DFT results

1. B$_{2}$Fe$_{3}$Ta [P6/mmm]: r2SCAN net magnetic moment 0.00 μB/atom
2. thorium monoselenide [Fm$\bar{3}$m]: r2SCAN net magnetic moment 0.00 μB/atom
3. CaU2O6 [P-3m1]: r2SCAN (remark: the magnetic order is undecided) net magnetic moment 0.22 μB/atom
4. AgMn4O8 [I4/m]: r²SCAN+U net magnetic moment 1.00 μB/atom
5. V2Si2O9 [Pmn21]: r2SCAN net magnetic moment 0.00 μB/atom
6. NPaSe [P4/nmm]: r²SCAN+rVV10 net magnetic moment 0.00 μB/atom
7. Lu1 Sb2 Y1 [R-3m]: r2SCAN net magnetic moment 0.00 μB/atom
8. MgO$_{6}$PbTa$_{2}$ [R3]: PBEsol net magnetic moment 0.00 μB/atom